DFT results

Within r2SCAN meta-GGA, SnPdRhLa (P$\bar{3}$m1) is found to have a L* of 73, an a* coordinate in CIELAB color space of 1, a b* coordinate in CIELAB colour space of 2 and a colour coordinate C* (CIELAB) of 2.

Pd$_{6}$GeBi$_{2}$ (Immm) was studied in r2SCAN meta-GGA, where its L* equals 80, its a* coordinate in CIELAB color space equals 1, its b* coordinate in CIELAB colour space equals 5 and its colour coordinate C* (CIELAB) equals 5.

Mg4Ir7P6 (Im-3m) was studied in r2SCAN meta-GGA, where its L* equals 76, its a* coordinate in CIELAB color space equals -2, its b* coordinate in CIELAB colour space equals 3 and its colour coordinate C* (CIELAB) equals 4.

Ga$_{5}$Ni$_{2}$Hf$_{4}$ (P2/m) was studied in r2SCAN meta-GGA, where its L* equals 77, its a* coordinate in CIELAB color space equals 0.00, its b* coordinate in CIELAB colour space equals 1 and its colour coordinate C* (CIELAB) equals 1.